Simulation summary

Task: estimate the dielectric-dependent PBE0 result for amorphous TiO2 on InGaAs2 (remark: a learned potential made the glass; this method failed its lab check).
Answer: computed E_g,ins 4.660 eV

Task: estimate the dielectric-dependent PBE0 result for a Si channel with an amorphous Ta₀.₇Zr₀.₃O₂.₃₅ dielectric (remark: a learned potential made the glass; this method failed its lab check).
Answer: computed E_g,ins 5.544 eV

Q: What does dielectric-dependent PBE0 give for amorphous B0.6Ga0.4O1.5 on GaP (remark: a learned potential made the glass; this method failed its lab check)?
A: The computed E_g,ins is 7.347 eV.

Q: What does dielectric-dependent PBE0 give for a 4H-SiC channel with an amorphous Ta₀.₆Dy₀.₄O₂.₁ dielectric (remark: a learned potential made the glass; 4f levels left out)?
A: The computed E_g,ins is 5.956 eV.